Computed values

Sc$_{5}$Sb$_{4}$S (I4/mmm); r²SCAN; ρ × λ (worst axis) 60.5 ×10⁻¹⁶ Ω m²
ScGe (Cmcm); r²SCAN; ρ × λ (worst axis) 27.2 ×10⁻¹⁶ Ω m²